First-principles data

## NbRuB (301) surface (space group Pmma)
r2SCAN results
surface energy: 3.07 J/m2

## AuZn4 (231) surface (space group I4/m)
r2SCAN results
surface energy: 0.70 J/m2

## Sc3Zn4Al2 (space group C2/m), (001) surface, 7.3 Å film
HSE03 results
remark: doubtful: it includes the strain energy of another functional's geometry
surface energy: 1.28 J/m2

## Ag2CdSnTe4 (001) surface (space group I-4)
r2SCAN+rVV10 results
surface energy: 0.45 J/m2

## Nd4SmN4 (31-2) surface (space group C2/m)
r2SCAN results
surface energy: 0.87 J/m2

## Ti3Sn2O10 (space group Cmm2), (010) surface, ending in 5 O over Ti6Sn4O10
r2SCAN results
surface energy: 0.91 J/m2

## GaAlTe3 (space group Cc), (20-1) surface
r2SCAN results
surface energy: 0.38 J/m2

## tetragonal spinel Cu2GeO4 (103) surface
r2SCAN results
surface energy: 1.27 J/m2

## HfRu3Ga2 (0001) surface (space group P-3m1)
r2SCAN results
surface energy: 2.42 J/m2

## HgGa4Sb4Te (space group R3m), (11-23) surface
r2SCAN results
surface energy: 0.51 J/m2

## tetragonal Ba2YCu3O6 (101) surface, top layer CuO, then Ba
r2SCAN results
surface energy: 1.06 J/m2

## (SF3)(BF4) (space group P21/m), (100) surface
r2SCAN+rVV10 results
surface energy: 0.14 J/m2

## tetragonal diiron boride (001) surface
r2SCAN results
surface energy: 2.80 J/m2

## Pd8Ge (100) surface (space group I4/mmm), top layer a half layer of Pd2Ge, then 3 Pd
r2SCAN results
surface energy: 1.59 J/m2

## HfGe15Te8Se8 (10-1) surface (space group P1)
r2SCAN results
surface energy: 0.19 J/m2

## CdSn3Se4 (10-10) surface (space group R-3m), slab thickness = 4.8 Å
PBEsol results
surface energy: 0.30 J/m2